Computed values

Calculations on a-Al₀.₈₉La₀.₁₁O₀.₇₀₄N₀.₅₃₁ with r²SCAN+rVV10 (remark: a learned potential made the glass) yield a mass density (ρ) of 3.62 g/cm³. Calculations on amorphous 90.1HfO₂-9.9Al₂O₃ (mol%) with r²SCAN+rVV10 (remark: a learned potential made the glass) yield a mass density (ρ) of 8.685 g/cm³, an E-modulus of 156.075 GPa, an avg. CN of cations of 6.142, an average bond length of 2.073 Å and a formation energy per atom (E_form) of -3.652 eV/atom. Calculations on a-As₃₃Ga₁₂Se₅₅ with r²SCAN+rVV10 (remark: a learned potential made the glass) yield a mass density (ρ) of 4.52 g/cm³. With r²SCAN+rVV10, we obtain for Na6Mg3Si4Se12 (space group P2) a calculated density of 3.65 g/cm³, an energy above the lowest-energy combination of other phases of 6 meV/atom and a cohesion energy of 3.66 eV/atom. Calculations on germanium dioxide (GeO₂) (space group No. 162) with r2SCAN meta-GGA yield a calculated density of 6.34 g/cm³ and a cohesion energy of 4.88 eV/atom. When GeO2 (phase not stated) is measured, the density is 4.28 g/cm³ and the cohesive energy is 5.01 eV per atom (heats of formation). Calculations on Ni₈O₇ (space group No. 166) with r2SCAN meta-GGA yield a calculated density of 6.93 g/cm³ and a cohesion energy of 4.81 eV/atom. Calculations on amorphous 62.5ZnO-23.9SnO₂-7.4Ga₂O₃-6.2Al₂O₃ (mol%) with r²SCAN+rVV10 (remark: a learned potential made the glass) yield a mass density (ρ) of 5.59 g/cm³. Calculations on RbLi₂P (space group No. 166) with DFT (PBEsol) yield a calculated density of 2.338 g/cm³, a mean nearest-neighbor separation of 2.672 Å, a cell parameter a of 4.313 Å, a c of 17.24 Å and a mean bond length between the P site and its 6 nearest neighbours of 2.507 Å. With HSE06 hybrid DFT, we obtain for Cd₄SbAsI₂ (space group No. 82) a calculated density of 5.125 g/cm³, a mean nearest-neighbor separation of 2.734 Å, a cell parameter a of 6.602 Å, a c of 13.38 Å, a mean As–neighbor distance (4 nearest neighbors) of 2.575 Å and a mean Sb–neighbor distance (4 nearest neighbors) of 2.735 Å. With r2SCAN meta-GGA, we obtain for half-Heusler NbRuSb a calculated density of 8.96 g/cm³, an energy above the lowest-energy combination of other phases of -214 meV/atom and a cohesion energy of 5.60 eV/atom. Calculations on amorphous In8Se56S36 with r²SCAN+rVV10 (remark: a learned potential made the glass) yield a mass density (ρ) of 3.68 g/cm³. Calculations on Sc₂Ti₂SiGe (space group No. 74) with r2SCAN meta-GGA yield a calculated density of 4.329 g/cm³, a mean nearest-neighbor separation of 2.738 Å, a cell parameter a of 5.504 Å, a b lattice parameter of 5.504 Å, a c of 14.50 Å and a mean Si–neighbor distance (9 nearest neighbors) of 2.772 Å.